* orthorhombic BiIrCo2 [Pmmn]: r²SCAN+rVV10 unit-cell volume 139.4 Å³, number of formula units Z 2, volume per atom 17.42 Å³
* orthorhombic In2Ir2B [Immm]: HSE06 volume of the conventional unit cell (10 atoms) 157.9 Å³, volume per atom 15.79 Å³
* Cu2Au3Ge [Cmmm]: LDA cell volume 178.9 Å³, number of atoms in the cell 12
* orthorhombic Si7C3Ge4 [Imm2]: PET-OMAD-S (machine-learned potential) unit cell volume 441.6 Å³, number of atoms in the cell 28
* trigonal MoNbN2 [P-3m1]: r2SCAN volume of the unit cell (4 atoms) 41.52 Å³
* wurtzite GaAs [P63mc]: r²SCAN0 volume of the unit cell (Z = 2) 89.32 Å³
* orthorhombic SnMg7ScCa [Cmcm]: r2SCAN unit cell volume 972.4 Å³, number of formula units Z 4
* ZrTaSi2 [Pmm2]: PBE unit cell volume (Z = 1) 67.90 Å³
* h-BN [P63/mmc]: rev-vdW-DF2 volume of the conventional unit cell (4 atoms) 35.48 Å³
* Ca4AuSb3 [P21/m]: r2SCAN unit-cell volume (Z = 2) 501.6 Å³, volume per atom 31.35 Å³
* orthorhombic InPO4 [Pnma]: r2SCAN cell volume (Z = 4) 298.3 Å³
* I-WCu2S4: LDA unit cell volume (14 atoms) 272.0 Å³